| formula | symmetry | method | result |
|---|---|---|---|
| Sn₃Rh₄Ba₂Sb | P4̄m2, tetragonal | DFT (r2SCAN) | magnetic polarization J 0.012 T; spin polarization P at the Fermi energy 19 % |
| cobalt(II) phosphide (Co₃P₂) | P4̄m2, tetragonal | DFT (r2SCAN) | magnetic polarization J 0.045 T; spin polarization P at the Fermi energy -10 % |
| Rh2AsO6 | Pnnm | DFT (r2SCAN) | magnetic polarization J 0.12 T; spin polarization P at the Fermi energy -98 % |
| ZnCoMg₁₄ | Amm2, orthorhombic | DFT (r2SCAN) | magnetic polarization J 0.052 T; spin polarization P at the Fermi energy -4 % |
| La₅Ge₃ | P6₃/mcm, hexagonal | DFT (r2SCAN) | magnetic polarization J 0.12 T; spin polarization P at the Fermi energy 39 % |
| NiS₂O₆F₂ | P3̄, trigonal | r2SCAN+U+rVV10 | magnetic polarization J 0.17 T |
| Fe₆MgSc₁₂ | Im3̄, cubic | DFT (r2SCAN) | magnetic polarization J 0.22 T; spin polarization P at the Fermi energy -9 % |
| PaS₃ | P2₁/m, monoclinic | r2SCAN+rVV10 | magnetic polarization J 0.042 T; spin polarization P at the Fermi energy 99 % |